[DFT (r2SCAN)] rhombohedral Sr2ZrSn(BO3)4 [R-3], (01-12)-oriented surface: surface energy σ = 0.9 J m-2
[DFT (r2SCAN)] hexagonal CaAuSb [P6_3mc], (10-12)-oriented surface: surface energy σ = 0.6 J m-2